AuAsO$_{2}$ [R$\bar{3}$m, rhombohedral] was studied in MACE-MPA-0 (machine-learned potential), where its unit cell volume (hexagonal axes, Z = 3) equals 181.5 Å³.
Mo2SeTe3 [P3m1] was studied in PBE+rVV10L, where its unit-cell volume equals 145.4 Å³ and its number of atoms in the cell equals 6.
Pb$_{2}$MoP$_{3}$O$_{11}$ [P2$_{1}$/c, monoclinic] was studied in r²SCAN+U, where its unit cell volume equals 923.4 Å³ and its number of formula units Z equals 4.
Ba$_{2}$O$_{5}$S [P2$_{1}$/c, monoclinic] was studied in r2SCAN, where its cell volume (32 atoms) equals 566.1 Å³.
IrPdZn4 [C2/m] was studied in r2SCAN, where its volume of the conventional unit cell equals 166.2 Å³ and its number of atoms in the cell equals 12.
InRbAs [C2/m, monoclinic] was studied in r²SCAN+rVV10, where its unit cell volume equals 390.8 Å³ and its number of formula units Z equals 4.
SnGeTe$_{2}$ [Cm, monoclinic] was studied in r²SCAN+rVV10, where its volume of the unit cell equals 236.3 Å³, its number of formula units Z equals 2 and its volume per atom equals 29.54 Å³.
anatase titanium dioxide [I4$_{1}$/amd, tetragonal] was studied in r²SCAN+D3(BJ)-ATM, where its volume of the conventional unit cell (Z = 4) equals 136.0 Å³ and its volume per atom equals 11.33 Å³.
K4Mn3F12 [Cmmm] was studied in PBE, where its unit cell volume (38 atoms) equals 598.1 Å³.
Within r²SCAN+U+rVV10, Fe$_{3}$H$_{9}$S$_{2}$O$_{15}$ [P1, triclinic] is found to have a unit cell volume (29 atoms) of 259.3 Å³.
Re$_{2}$NaO$_{6}$ [Fm$\bar{3}$m, cubic] was studied in PBEsol, where its volume of the unit cell (Z = 4) equals 435.6 Å³ and its volume per atom equals 12.10 Å³.
Within r2SCAN, CrZn$_{7}$Li$_{12}$Si$_{4}$O$_{24}$ [Pm, monoclinic] is found to have a volume of the conventional unit cell of 500.6 Å³, a number of atoms in the cell of 48 and a volume per atom of 10.43 Å³.
Al$_{3}$WTi$_{2}$ [Cmmm, orthorhombic] was studied in LDA, where its unit cell volume equals 180.0 Å³ and its number of formula units Z equals 2.
CsTlCu2Br4 [I222] was studied in r2SCAN, where its unit cell volume equals 557.4 Å³, its number of formula units Z equals 2 and its volume per atom equals 34.83 Å³.
NbTiYO$_{6}$ [P2$_{1}$/c, monoclinic] was studied in r2SCAN, where its cell volume V (36 atoms) equals 422.6 Å³ and its volume per atom equals 11.74 Å³.
Within r2SCAN, SnAu$_{2}$SrBa [C2, monoclinic] is found to have a cell volume V of 290.1 Å³, a number of formula units Z of 2 and a volume per atom of 29.01 Å³.
Pt$_{7}$PdSe$_{8}$ [Pm, monoclinic] was studied in PBEsol, where its volume of the conventional unit cell (Z = 1) equals 311.6 Å³.
Li2FeI4 [P-42m] was studied in r2SCAN, where its unit cell volume equals 249.8 Å³, its number of formula units Z equals 1 and its volume per atom equals 35.69 Å³.
Within vdW-DF2, Al$_{5}$Cu$_{3}$ [P2/m, monoclinic] is found to have a unit cell volume (Z = 1) of 122.9 Å³ and a volume per atom of 15.36 Å³.
Cu$_{2}$C [Fm$\bar{3}$m, cubic] was studied in PET-OMat-S (machine-learned potential), where its cell volume V equals 123.0 Å³ and its number of atoms in the cell equals 12.
Within HSEsol, Sr3AsIBr2 [No. 123] is found to have a conventional cell volume (Z = 1) of 248.3 Å³.
VCrTe$_{4}$ [C2/m, monoclinic] was studied in r²SCAN+rVV10, where its unit cell volume (Z = 2) equals 310.8 Å³.
Cs2CaCoO4 [P21/m] was studied in r²SCAN+U, where its cell volume equals 315.4 Å³ and its number of atoms in the cell equals 16.
CaTiCl6 [R-3m] was studied in HSE06, where its cell volume (hexagonal axes) equals 916.4 Å³ and its number of atoms in the cell equals 24.